Calculated properties

According to PET-OMat-S (machine-learned potential), YAl3N4 (space group Pm-3m) (remark: doubtful: the cell and its end members may not have kept one structure) has a mixing energy relative to YN and AlN in the Fm-3m structure of 441.1 meV per atom.